First-principles data

Within SCAN+rVV10, Rb3NbO4 in I-42m, No. 121 (remark: doubtful: it includes the strain energy of another functional's geometry) is found to have a formation enthalpy of -2.39 eV per atom.

Within r²SCAN, CaYRh2Ga in Imm2, No. 44 is found to have a formation enthalpy of -0.79 eV per atom.

ZrPdZn in Cmcm was studied in r²SCAN, where its formation enthalpy equals -0.60 eV per atom.

Within r2SCAN+rVV10, Pr2O2Se in P-3m1, No. 164 is found to have a formation enthalpy of -3.30 eV per atom.